First-principles data

We ran PET-OMat-S (machine-learned potential) on La4AsTe3 (R-3m) and found that its conventional cell volume (hexagonal axes) is 790.3 Å³ and its number of formula units Z is 3.
We ran SevenNet-l3i5 (machine-learned potential) on PbTaNO2 (P4/mmm) and found that its conventional cell volume is 67.93 Å³ and its number of formula units Z is 1.
We ran rVV10 on Zr2CS2 (I4/mmm) and found that its conventional cell volume (Z = 2) is 210.8 Å³ and its volume per atom is 21.08 Å³.
When Tl2AgCuTe2 (Pmc21) is calculated with r²SCAN+rVV10, the conventional cell volume (Z = 2) is 309.7 Å³.
We ran r²SCAN+rVV10 on RhAu3Sb2 (P21/c) and found that its conventional cell volume is 1422 Å³, its number of formula units Z is 12 and its volume per atom is 19.75 Å³.
When Bi4GaGe4O14(AsO4) (P-1) is calculated with r²SCANh, the conventional cell volume (56 atoms) is 838.3 Å³.
When Ruddlesden-Popper Sr3Cr2O7 is calculated with r²SCAN+U, the conventional cell volume is 294.2 Å³ and the number of formula units Z is 2.
When Li3Pb2USe6 (C2/m) is calculated with r²SCAN+rVV10, the conventional cell volume is 587.5 Å³ and the number of atoms in the cell is 24.
We ran r²SCAN+rVV10 on Nb2V2CN3 (Imm2) and found that its conventional cell volume (16 atoms) is 157.4 Å³.
We ran MACE-MPA-0 (machine-learned potential) on Sr4Ti4O11 (Amm2) and found that its conventional cell volume (38 atoms) is 496.0 Å³ and its volume per atom is 13.05 Å³.
When HgBr (Fm-3m) is calculated with LDA, the conventional cell volume is 212.5 Å³, the number of atoms in the cell is 8 and the volume per atom is 26.57 Å³.
We ran r²SCAN+U on CrVO5 (P4/nmm) and found that its conventional cell volume is 184.2 Å³ and its number of formula units Z is 2.
We ran PBEsol on hexagonal K3Bi (P63/mmc) and found that its conventional cell volume (8 atoms) is 353.0 Å³.
We ran r²SCAN+rVV10 on Y3O3BrF2 (P-3m1) and found that its conventional cell volume is 284.0 Å³ and its number of atoms in the cell is 18.
When pyrochlore Gd2Hf2O7 is calculated with PBE+U, the conventional cell volume (Z = 8) is 1189 Å³.
We ran GAM on Co3Pd (Immm) and found that its conventional cell volume is 99.86 Å³ and its number of atoms in the cell is 8.
When ZnBeTe2 (P-4m2) is calculated with r2SCAN, the conventional cell volume (24 atoms) is 613.2 Å³.
When CsNa5Bi2 (P3m1) is calculated with HSE03, the conventional cell volume (8 atoms) is 301.3 Å³ and the volume per atom is 37.67 Å³.
When Ag3Co3Al (R3m) is calculated with SevenNet-l3i5 (machine-learned potential), the conventional cell volume (hexagonal axes) is 303.9 Å³ and the number of formula units Z is 3.
We ran r²SCAN+D3(BJ) on Sr2MgI6 (C2/m) and found that its conventional cell volume (Z = 2) is 761.4 Å³.
We ran rVV10 on ZrSnSe2Te2 (P3m1) and found that its conventional cell volume (6 atoms) is 177.9 Å³.
We ran PBEsol on ScZn3 (P63/mmc) and found that its conventional cell volume is 126.0 Å³ and its number of atoms in the cell is 8.
We ran PBEsol on ZrTi2N3 (P-62c) and found that its conventional cell volume (12 atoms) is 136.8 Å³ and its volume per atom is 11.40 Å³.
When BaCaPCl (R3m) is calculated with r²SCAN+rVV10, the conventional cell volume (hexagonal axes) is 357.6 Å³ and the number of formula units Z is 3.
When ZnTlAs3O6 (R3) is calculated with LDA, the conventional cell volume (hexagonal axes, Z = 3) is 541.2 Å³ and the volume per atom is 16.40 Å³.
When InBP2 (P3m1) is calculated with LDA, the conventional cell volume (4 atoms) is 69.10 Å³ and the volume per atom is 17.28 Å³.
When ordered Ga0.5Al0.5N (Cm) is calculated with PET-MAD-S 1.6 (machine-learned potential), the conventional cell volume is 261.5 Å³ and the number of atoms in the cell is 24.
We ran r2SCAN on UB2 (P6/mmm) and found that its conventional cell volume is 33.42 Å³ and its number of formula units Z is 1.
We ran PBE+D3(BJ) on Sb2S3 (Pnma) and found that its conventional cell volume is 468.0 Å³ and its number of formula units Z is 4.
We ran r²SCAN+rVV10 on CuCrAs2Se6 (C2) and found that its conventional cell volume is 463.6 Å³ and its number of formula units Z is 2.
When GaAlSe3 (R32) is calculated with PET-OMAD-S (machine-learned potential), the conventional cell volume (hexagonal axes, 30 atoms) is 625.2 Å³ and the volume per atom is 20.84 Å³.
We ran PBEsol on ZrCuAl2 (R-3m) and found that its conventional cell volume (hexagonal axes, Z = 9) is 568.4 Å³ and its volume per atom is 15.79 Å³.